DFT results

When Ba$_8$Ir$_4$Cu$_3$Au [No. 160] is calculated with PET-OMat-S (machine-learned potential), the conventional cell volume (hexagonal axes, 48 atoms) is 1776 Å³.
When WRu [No. 74] is calculated with DFT (r2SCAN), the cell volume V is 121.1 Å³ and the number of formula units Z is 4.
When CaRhZn$_2$ [No. 160] is calculated with WC, the volume of the unit cell (hexagonal axes) is 238.1 Å³, the number of formula units Z is 3 and the volume per atom is 19.84 Å³.
When YIrP [No. 62] is calculated with DFT (r2SCAN), the unit cell volume (Z = 4) is 204.5 Å³ and the volume per atom is 17.04 Å³.
We ran DFT (r2SCAN) on Hf$_2$AlGe$_3$ [No. 38] and found that its cell volume V (Z = 2) is 211.7 Å³.
When TeO$_3$ [No. 167] is calculated with DFT (PBEsol), the unit cell volume (hexagonal axes, Z = 6) is 280.5 Å³ and the volume per atom is 11.69 Å³.
We ran DFT (r2SCAN) on delafossite LuAgO$_2$ and found that its unit cell volume (hexagonal axes) is 188.6 Å³ and its number of atoms in the cell is 12.
We ran RPBE on rock-salt CsCl and found that its unit cell volume is 390.1 Å³, its number of atoms in the cell is 8 and its volume per atom is 48.76 Å³.
When Na3BiO(OH)4·2H2O [P-1] is calculated with r²SCAN+rVV10, the cell volume is 360.6 Å³ and the number of atoms in the cell is 38.
We ran DFT (PBEsol) on TiNbAl$_4$ [No. 6] and found that its cell volume V is 94.16 Å³, its number of formula units Z is 1 and its volume per atom is 15.69 Å³.
When In$_6$NSb$_5$ [No. 47] is calculated with DFT (PBEsol), the volume of the unit cell (12 atoms) is 291.6 Å³.
When MgBeSn$_2$P$_4$ [No. 82] is calculated with r²SCANh, the volume of the conventional unit cell (Z = 2) is 354.9 Å³.